At the r2SCAN+rVV10 level, AlB2(0001) grown on Ga4GeO8(20-1) shows a shortest distance across of 1.82 Å and an interface dipole of -0.97 eV. According to r2SCAN and r2SCAN+rVV10, Na2Mg(SO3)2·2H2O (space group P-1) has a highest polar longitudinal frequency of 3374 cm-1. At the DFT-r2SCAN level, As2 Ir1 La1 Rh1 (space group P4/nmm) shows a states at the Fermi level per eV per atom of its element (La 5d) of 0.59, a states at the Fermi level per eV per atom of its element (La 4f) of 0.11, a states at the Fermi level per eV per atom of its element (Rh 4d) of 0.76, a states at the Fermi level per eV per atom of its element (Ir 5d) of 0.38, a states at the Fermi level per eV per atom of its element (As 4s) of 0.045 and a states at the Fermi level per eV per atom of its element (As 4p) of 0.31. At the DFT (LDA) level, Cu1 O6 Y3 (space group P-1) (remark: doubtful: it includes the strain energy of another functional's geometry) shows an energy of formation of -3.17 eV/atom. According to DFT-r2SCAN, Ga1 Mg3 Pt12 (space group P4/mmm) has a volume of 15.1 Å³/atom. According to DFT-r2SCAN, Ag8 Bi1 Zn4 (space group I4/mmm) has a shear modulus of 27.2 GPa, a Young's modulus of 74.6 GPa, a Poisson ratio of 0.37, a density of 9.76 g/cm³, a hydrostatic bulk modulus of 95.0 GPa and a universal anisotropy index of 0.16. At the HSE06 + SOC level, an InxGa1−xP (x = 0.75)/InxAl1−xP (x = 0.75) heterostructure (substrate: InP(001)) shows an electron barrier from the first layer into the second of 0.291 eV, a hole barrier from the first layer into the second of 0.130 eV, a calculated first layer's gap of 1.34 eV and a calculated second layer's gap of 1.76 eV. At the r2SCAN+D3 level, Ge38S33Se23Ga6 glass (remark: a learned potential made the glass) shows a formation energy of -0.258 eV/atom. At the r2SCAN+rVV10 level, tetradymite-type Sb2Te2Se shows a calculated Kane energy of the transition across the least direct gap of 0.93 eV. According to vdW-DF3-opt1, Ag1 B1 S1 Se1 (space group Cc) has a volume of 19.6 Å³/atom. According to r2SCAN+U, NiRhF6 (space group R-3) has an energy above hull of 0.0 meV/atom and a density of 4.81 g/cm³. According to GW (G0W0@HSE06), C8H10N2O6 (space group P1) (at 1.5 GPa) has a calculated band gap of 6.30 eV. At the DFT-r2SCAN level, C1 O7 Si1 Y2 (space group P-1) shows a bulk over shear modulus of 2.11, a longitudinal sound speed of 7.17 km/s, a transverse sound speed of 3.87 km/s, a mean sound speed of 4.31 km/s, a Debye temperature of 571 K and a minimum lattice thermal conductivity of 1.6 W/(m K). According to r2SCAN+rVV10, Ge1 N2 S1 Si1 (space group R-3m) has a density of 4.20 g/cm³, an energy above competing phases of 307 meV/atom and a cohesive energy of 4.80 eV/atom. Experimentally, CaF2 (Fm-3m) has a band gap of 12.0 eV (298 K). According to DFT-r2SCAN, fluorite calcium fluoride has a calculated band gap of 8.03 eV. At the DFT-r2SCAN level, a (010)-oriented surface of Ca2 O12 Si4 Zr1 (space group P21/m) (terminated by half a layer of CaZr over 2 O) shows a surface energy of 1.58 J/m2. At the DFT-r2SCAN level, SrRhIrSn2 (space group P4/nmm) shows an elastic constant (C11) of 143 GPa, an elastic constant (C12) of 82.4 GPa, an elastic constant (C13) of 95.6 GPa, an elastic constant (C33) of 148 GPa, an elastic constant (C44) of 33.1 GPa and an elastic constant (C66) of 35.6 GPa. At the DFT-HSE06 level, Ba3 Ca1 Np2 O9 (space group C2/m) shows a calculated least direct gap of 3.11 eV. According to r2SCAN+rVV10, Cs3Ca2Br4Cl3 (space group Immm) has an electron mass (along b) of 0.39 m_e, an electron mass (along a) of 0.40 m_e and an electron mass (along c) of 0.50 m_e. At the r2SCAN+rVV10 level, C2H3N3O4SZn (space group P-1) shows a distance to the next valence band of 0.01 eV. According to r2SCAN+U, Ac1 Bi1 Cr2 O6 (space group R3) has an effective density of valence states at 300 K of 8.5e+20 per cm³, a distance to the next valence band of its spin of 0.04 eV and a distance to the valence top of the other spin of 0.02 eV. According to r2SCAN+U, KCoF4 (space group Cmcm) has a distance to the next conduction band of its spin of 0.00 eV, a hole mass of 4.9 m_e, a hole density of states mass of 8.2 m_e, an effective density of valence states at 300 K of 5.9e+20 per cm³ and a distance to the next valence band of its spin of 0.00 eV. At the DFT-HSE06 level, Li on the Mg site in Ge1 Mg1 O6 Te1 (space group P-31c) (remark: further charges may be stable) shows a transition level above valence band (0/-1) of 0.81 eV and a transition level below conduction band (0/-1) of 3.92 eV. According to DFT-r2SCAN, Ca2 Cu1 Ni3 (space group R-3m) has a colour CIELAB (L*) of 80, a colour CIELAB (a*) of 2, a colour CIELAB (b*) of 6 and a colour CIELAB (C*) of 7.